Computed values

crystal, system, method, remark, vertical level above valence band (charge 0 to +1) [eV], vertical level below conduction band (charge 0 to +1) [eV], vertical level above valence band (charge -1 to 0) [eV], vertical level below conduction band (charge -1 to 0) [eV]
non-crystalline LaAlO (atomic ratio La:Al:O = 20:20:60), "P_{Al}, avg. over sites", HSE06, this method missed its lab check; a learned potential made the glass, 0.21, 5.05, 2.46, 2.82